DFT results

When LuSeF (Cmcm) is calculated with PET-MAD-S 1.6 (machine-learned potential), the volume of the conventional unit cell is 245.2 Å³, the number of formula units Z is 4 and the volume per atom is 20.43 Å³. When FeIn2 (No. 69) is calculated with SevenNet-l3i5 (machine-learned potential) (remark: not the ground state), the cell volume (Z = 8) is 469.3 Å³. When AgZnAs (F-43m) is calculated with r2SCAN+rVV10, the unit-cell volume (Z = 4) is 229.7 Å³. When TiFe2Co2Ni7 (No. 115) is calculated with vdW-DF-cx, the cell volume (12 atoms) is 130.4 Å³ and the volume per atom is 10.87 Å³. We ran r²SCAN on ScPd3Zn2 (No. 65) and found that its volume of the conventional unit cell is 180.4 Å³ and its number of formula units Z is 2. When Ba4Cr2US9 (No. 150) is calculated with r2SCAN+rVV10, the cell volume V (48 atoms) is 1183 Å³ and the volume per atom is 24.65 Å³. When V3CrRh20 (No. 42) is calculated with SevenNet-0 (machine-learned potential), the unit cell volume (Z = 4) is 1348 Å³. We ran r²SCAN on Th2TaNbN6 (P21/c) and found that its volume of the conventional unit cell (20 atoms) is 262.4 Å³ and its volume per atom is 13.12 Å³. We ran GGA-PBEsol on Re2Co2Pd2GaAl (No. 115) and found that its unit cell volume is 105.7 Å³, its number of formula units Z is 1 and its volume per atom is 13.21 Å³. We ran r2SCAN+rVV10 on FrBCl4 (No. 31) and found that its unit cell volume (12 atoms) is 371.3 Å³. When Li2Ba5W3O15 (No. 186) is calculated with r2SCAN+rVV10, the volume of the unit cell (Z = 2) is 674.5 Å³. When ScCu2Al3 (P6/mmm) is calculated with HSE03, the unit cell volume is 95.04 Å³, the number of atoms in the cell is 6 and the volume per atom is 15.84 Å³.